Simulation summary

Fe4Ga3Ge in P4/mmm, No. 123 was studied in DFT (PBEsol), where its unit cell volume (8 atoms) equals 92.55 Å³.